## Ti2NbMo3 (space group Amm2), (010) surface, 6.5 Å film
HISS results
work function Φ: 4.60 eV

## type-I clathrate Ba4Au3Si20(110), terminated by a half layer of BaAu, with Si beneath
r²SCAN results
work function Φ: 3.82 eV

## Ti2Ni3Si4 (space group Cmce), (110) surface, 4.7 Å film
r²SCAN results
work function Φ: 4.72 eV

## manganese nickel oxide Mn2NiO8, Fe on the Mn site (Fe_Mn) in a sheet, on 1 of 6 sublattice sites
PBEsol+U results
work function Φ: 7.36 eV

## lutetium manganese silicide LuMn4Si2 (space group P42/mnm, no. 136), (310)-oriented surface
r²SCAN results
work function Φ: 4.28 eV

## Heusler Ni2NbSn(100), terminated by a half layer of NbSn, with 2 Ni beneath
r²SCAN results
work function Φ: 3.81 eV

## Fe2Pt (space group I41/amd), (001) surface
r²SCAN results
work function Φ: 4.61 eV

## Ge2Te3 (space group R-3m), sheet, 1 layer
r2SCAN+rVV10 results
work function Φ: 4.99 eV

## titanium cobalt boride TiCo2B4 (space group Immm, no. 71), (001)-oriented surface, Co-terminated, with B beneath
r²SCAN results
work function Φ: 5.06 eV

## lanthanum tin telluride La2SnTe (space group C2/c, no. 15), (24-1)-oriented surface
r2SCAN+rVV10 results
work function Φ: 3.63 eV

## LuHCl, sheet
optB88-vdW results
work function Φ: 3.30 eV

## magnesium scandium selenide Mg4ScSe5 (space group I4/mmm, no. 139), (100)-oriented surface, 5.8 Å thick
r²SCAN results
work function Φ: 3.29 eV

## 1T-GeTe2 (space group P-3m1), (11-20) surface
r2SCAN+D4 results
work function Φ: 4.87 eV

## vanadium zinc nitride V2ZnN (space group R-3m, no. 166), (11-20)-oriented surface, 7.1 Å thick
PBEsol results
work function Φ: 3.81 eV

## IrSn4 intermetallic (space group P3121, no. 152), (10-10)-oriented surface, Sn-terminated, with Ir beneath
r²SCAN results
work function Φ: 4.41 eV

## A15 Ta3Sn(310)
r²SCAN results
work function Φ: 4.12 eV